DFT results

We ran r2SCAN meta-GGA on CuCrS2 (R3m) and found that its upper-bound estimate of the polarization reversal barrier Eb is 160 meV/atom, its polar double-well depth (upper bound) is 35.4 meV/atom and its E_nonpolar − E_polar is 35.4 meV/atom.